Calculations on FePb2AgSr2O6 (Pnc2) with r²SCAN+U yield a net magnetic moment of 0.00 μB per formula unit. Calculations on Ni4Rh5H3 (Immm) with r²SCAN yield a net magnetic moment of 7.52 μB per formula unit. Calculations on SnNi2Sc2Te (P-4m2) with r²SCAN+rVV10 yield a net magnetic moment of 0.00 μB per formula unit. Calculations on Cd2CaTeO6 (P21/c) with r²SCAN yield a net magnetic moment of 0.00 μB per formula unit.